HSE06 + SOC gives hole carriers in InGaN₂ (I-42d, #122) a thermopower at 600 K for a doping level of 1e+18 cm⁻³ of 707 uV/K, a thermopower at 600 K for a doping level of 1e+19 cm⁻³ of 509 uV/K, a thermopower at 600 K for a doping level of 1e+20 cm⁻³ of 314 uV/K and a thermopower at 600 K for a doping level of 1e+21 cm⁻³ of 139 uV/K.

HSE06 + SOC gives electrons in BiSbTe3 (P2/m) a thermopower at 600 K for a doping level of 1e+18 cm⁻³ of 26 uV/K, a thermopower at 600 K for a doping level of 1e+19 cm⁻³ of -69 uV/K and a thermopower at 600 K for a doping level of 1e+20 cm⁻³ of -83 uV/K.

r2SCAN + SOC predicts that n-type conduction in LaAgTeS (R-3m, #166) has a thermopower at 600 K for a doping level of 1e+18 cm⁻³ of -667 uV/K, a thermopower at 600 K for a doping level of 1e+19 cm⁻³ of -469 uV/K, a thermopower at 600 K for a doping level of 1e+20 cm⁻³ of -272 uV/K and a thermopower at 600 K for a doping level of 1e+21 cm⁻³ of -96 uV/K.

HSE06 + SOC predicts that hole carriers in Sn(AsO₄)F (Pnma, #62) has a thermopower at 600 K for a doping level of 1e+18 cm⁻³ of 756 uV/K, a thermopower at 600 K for a doping level of 1e+19 cm⁻³ of 558 uV/K, a thermopower at 600 K for a doping level of 1e+20 cm⁻³ of 361 uV/K and a thermopower at 600 K for a doping level of 1e+21 cm⁻³ of 172 uV/K.

r2SCAN + SOC gives n-type conduction in HoCuPb (P6₃mc, #186) (remark: The undoped crystal's own electrons and holes change the coefficient by 10 μV/K or more up to 10²¹ per cm³ at 300 K, up to 10²¹ at 600 K and up to 10²¹ at 900 K, and the second set's often at heavier doping and lower temperature too. Those values hang on the overlap, and on giving electrons and holes the same relaxation time. r2SCAN can close a real gap. In the DFT code and without spin-orbit coupling, HSE06 gives these bands no gap) a thermopower at 600 K for a doping level of 1e+18 cm⁻³ of -27 uV/K, a thermopower at 600 K for a doping level of 1e+19 cm⁻³ of -27 uV/K, a thermopower at 600 K for a doping level of 1e+20 cm⁻³ of -27 uV/K and a thermopower at 600 K for a doping level of 1e+21 cm⁻³ of -28 uV/K.

r2SCAN + SOC predicts that hole carriers in As₂TeSe₂ (R-3m, #166) (remark: The undoped crystal's own electrons and holes change the coefficient by 10 μV/K or more up to 10¹⁹ per cm³ at 600 K and up to 10²⁰ at 900 K, and the second set's often at heavier doping and lower temperature too. Those values, of which some even have their sign reversed, hang on the gap, and on giving electrons and holes the same relaxation time. r2SCAN usually makes a gap too narrow. HSE06 gives these bands a gap of 0.52 eV) has a thermopower at 600 K for a doping level of 1e+18 cm⁻³ of -84 uV/K, a thermopower at 600 K for a doping level of 1e+19 cm⁻³ of 309 uV/K, a thermopower at 600 K for a doping level of 1e+20 cm⁻³ of 248 uV/K and a thermopower at 600 K for a doping level of 1e+21 cm⁻³ of 102 uV/K.

HSE06 + SOC predicts that hole carriers in BaZn(CO₃)F₂ (P6₃/m, #176) (remark: The holes are so heavy that they may hop rather than move in bands, which the calculation assumes) has a thermopower at 600 K for a doping level of 1e+18 cm⁻³ of 858 uV/K, a thermopower at 600 K for a doping level of 1e+19 cm⁻³ of 660 uV/K, a thermopower at 600 K for a doping level of 1e+20 cm⁻³ of 461 uV/K and a thermopower at 600 K for a doping level of 1e+21 cm⁻³ of 259 uV/K.

r2SCAN + SOC gives n-type conduction in Ca₄SbPO (I4mm, #107) a thermopower at 600 K for a doping level of 1e+18 cm⁻³ of -459 uV/K, a thermopower at 600 K for a doping level of 1e+19 cm⁻³ of -265 uV/K and a thermopower at 600 K for a doping level of 1e+20 cm⁻³ of -107 uV/K.

HSE06 + SOC gives hole carriers in InAlSe₂ (I4/mcm, #140) a thermopower at 600 K for a doping level of 1e+18 cm⁻³ of 1 uV/K, a thermopower at 600 K for a doping level of 1e+19 cm⁻³ of 2 uV/K, a thermopower at 600 K for a doping level of 1e+20 cm⁻³ of 16 uV/K and a thermopower at 600 K for a doping level of 1e+21 cm⁻³ of 58 uV/K.

r2SCAN + SOC predicts that hole carriers in Lu₄Zr₃O₁₂ (P-1, #2) (remark: The holes are so heavy that they may hop rather than move in bands, which the calculation assumes) has a thermopower at 600 K for a doping level of 1e+18 cm⁻³ of 834 uV/K, a thermopower at 600 K for a doping level of 1e+19 cm⁻³ of 635 uV/K, a thermopower at 600 K for a doping level of 1e+20 cm⁻³ of 437 uV/K and a thermopower at 600 K for a doping level of 1e+21 cm⁻³ of 241 uV/K.

HSE06 + SOC predicts that hole carriers in RbCdZrF₇ (Cmcm, #63) (remark: The holes are so heavy that they may hop rather than move in bands, which the calculation assumes) has a thermopower at 600 K for a doping level of 1e+18 cm⁻³ of 815 uV/K, a thermopower at 600 K for a doping level of 1e+19 cm⁻³ of 616 uV/K, a thermopower at 600 K for a doping level of 1e+20 cm⁻³ of 418 uV/K and a thermopower at 600 K for a doping level of 1e+21 cm⁻³ of 213 uV/K.

r2SCAN + SOC gives holes in Ru2SeS3 (P21) (remark: The undoped crystal's own electrons and holes change the coefficient by 10 μV/K or more up to 10¹⁸ per cm³ at 600 K and up to 10²⁰ at 900 K, and the second set's often at heavier doping and lower temperature too. Those values, of which some even have their sign reversed, hang on the gap, and on giving electrons and holes the same relaxation time. r2SCAN usually makes a gap too narrow. HSE06 gives these bands a gap of 1.45 eV) a thermopower at 600 K for a doping level of 1e+18 cm⁻³ of 468 uV/K, a thermopower at 600 K for a doping level of 1e+19 cm⁻³ of 641 uV/K, a thermopower at 600 K for a doping level of 1e+20 cm⁻³ of 448 uV/K and a thermopower at 600 K for a doping level of 1e+21 cm⁻³ of 254 uV/K.

r2SCAN + SOC predicts that n-type conduction in ZnTiF₆ (R-3, #148) (remark: The electrons are so heavy that they may hop rather than move in bands, which the calculation assumes) has a thermopower at 600 K for a doping level of 1e+18 cm⁻³ of -901 uV/K, a thermopower at 600 K for a doping level of 1e+19 cm⁻³ of -703 uV/K, a thermopower at 600 K for a doping level of 1e+20 cm⁻³ of -504 uV/K and a thermopower at 600 K for a doping level of 1e+21 cm⁻³ of -305 uV/K.

r2SCAN + SOC predicts that electrons in Ca4P2Se (Fd-3m) has a thermopower at 600 K for a doping level of 1e+18 cm⁻³ of -500 uV/K, a thermopower at 600 K for a doping level of 1e+19 cm⁻³ of -305 uV/K, a thermopower at 600 K for a doping level of 1e+20 cm⁻³ of -132 uV/K and a thermopower at 600 K for a doping level of 1e+21 cm⁻³ of -35 uV/K.

r2SCAN + SOC predicts that electrons in WO3 (P-421m) has a thermopower at 600 K for a doping level of 1e+18 cm⁻³ of -588 uV/K, a thermopower at 600 K for a doping level of 1e+19 cm⁻³ of -390 uV/K, a thermopower at 600 K for a doping level of 1e+20 cm⁻³ of -199 uV/K and a thermopower at 600 K for a doping level of 1e+21 cm⁻³ of -43 uV/K.

r2SCAN + SOC predicts that electrons in Ca4MgSe5 (R-3m) has a thermopower at 600 K for a doping level of 1e+18 cm⁻³ of -591 uV/K, a thermopower at 600 K for a doping level of 1e+19 cm⁻³ of -393 uV/K, a thermopower at 600 K for a doping level of 1e+20 cm⁻³ of -202 uV/K and a thermopower at 600 K for a doping level of 1e+21 cm⁻³ of -53 uV/K.

r2SCAN + SOC predicts that n-type conduction in AuGe₂S₂ (C2/m, #12) (remark: The undoped crystal's own electrons and holes change the coefficient by 10 μV/K or more up to 10²¹ per cm³ at 300 K, up to 10²¹ at 600 K and up to 10²¹ at 900 K, and the second set's often at heavier doping and lower temperature too. Those values, of which some even have their sign reversed, hang on the overlap, and on giving electrons and holes the same relaxation time. r2SCAN can close a real gap. HSE06 gives these bands no gap) has a thermopower at 600 K for a doping level of 1e+18 cm⁻³ of 26 uV/K, a thermopower at 600 K for a doping level of 1e+19 cm⁻³ of 26 uV/K, a thermopower at 600 K for a doping level of 1e+20 cm⁻³ of 26 uV/K and a thermopower at 600 K for a doping level of 1e+21 cm⁻³ of 16 uV/K.

r2SCAN + SOC predicts that n-type conduction in BaSr₃Zr₄O₁₂ (Pm, #6) has a thermopower at 600 K for a doping level of 1e+18 cm⁻³ of -638 uV/K, a thermopower at 600 K for a doping level of 1e+19 cm⁻³ of -441 uV/K, a thermopower at 600 K for a doping level of 1e+20 cm⁻³ of -257 uV/K and a thermopower at 600 K for a doping level of 1e+21 cm⁻³ of -112 uV/K.

HSE06 + SOC predicts that n-type conduction in Zr₂Al₄C₅ (R-3m, #166) has a thermopower at 600 K for a doping level of 1e+18 cm⁻³ of -18 uV/K, a thermopower at 600 K for a doping level of 1e+19 cm⁻³ of -18 uV/K, a thermopower at 600 K for a doping level of 1e+20 cm⁻³ of -18 uV/K and a thermopower at 600 K for a doping level of 1e+21 cm⁻³ of -17 uV/K.

r2SCAN + SOC gives n-type conduction in PdSe₂O₅ (C2/c, #15) (remark: The undoped crystal's own electrons and holes change the coefficient by 10 μV/K or more up to 10¹⁸ per cm³ at 900 K, and the second set's often at heavier doping and lower temperature too. Those values hang on the gap, and on giving electrons and holes the same relaxation time. r2SCAN usually makes a gap too narrow. HSE06 gives these bands a gap of 2.84 eV) a thermopower at 600 K for a doping level of 1e+18 cm⁻³ of -718 uV/K, a thermopower at 600 K for a doping level of 1e+19 cm⁻³ of -520 uV/K, a thermopower at 600 K for a doping level of 1e+20 cm⁻³ of -322 uV/K and a thermopower at 600 K for a doping level of 1e+21 cm⁻³ of -125 uV/K.

r2SCAN + SOC predicts that n-type conduction in perovskite HoScO₃ has a thermopower at 600 K for a doping level of 1e+18 cm⁻³ of -825 uV/K, a thermopower at 600 K for a doping level of 1e+19 cm⁻³ of -627 uV/K, a thermopower at 600 K for a doping level of 1e+20 cm⁻³ of -429 uV/K and a thermopower at 600 K for a doping level of 1e+21 cm⁻³ of -240 uV/K.

HSE06 + SOC predicts that hole carriers in Sr₃(BO₃)₂ (R-3c, #167) has a thermopower at 600 K for a doping level of 1e+18 cm⁻³ of 774 uV/K, a thermopower at 600 K for a doping level of 1e+19 cm⁻³ of 576 uV/K, a thermopower at 600 K for a doping level of 1e+20 cm⁻³ of 378 uV/K and a thermopower at 600 K for a doping level of 1e+21 cm⁻³ of 182 uV/K.

r2SCAN + SOC predicts that hole carriers in MgSc₂HfS₆ (R3, #146) has a thermopower at 600 K for a doping level of 1e+18 cm⁻³ of 621 uV/K, a thermopower at 600 K for a doping level of 1e+19 cm⁻³ of 425 uV/K, a thermopower at 600 K for a doping level of 1e+20 cm⁻³ of 244 uV/K and a thermopower at 600 K for a doping level of 1e+21 cm⁻³ of 114 uV/K.

HSE06 + SOC predicts that hole carriers in Cu₂HgSiTe₂Se₂ (C2, #5) has a thermopower at 600 K for a doping level of 1e+18 cm⁻³ of 496 uV/K, a thermopower at 600 K for a doping level of 1e+19 cm⁻³ of 305 uV/K, a thermopower at 600 K for a doping level of 1e+20 cm⁻³ of 160 uV/K and a thermopower at 600 K for a doping level of 1e+21 cm⁻³ of 86 uV/K.